crystal  symmetry  functional  remark  result
hexagonal Mg (0001)/hexagonal MoS2 (0001) interface, lattice match 2  -  r2SCAN+rVV10  -  minimum atom–atom distance between film and substrate 2.64 Å; interface dipole Δ -0.949 eV
monoclinic LiHoO2  P21/c  HSE06  4f levels left out  calculated smallest direct gap 5.71 eV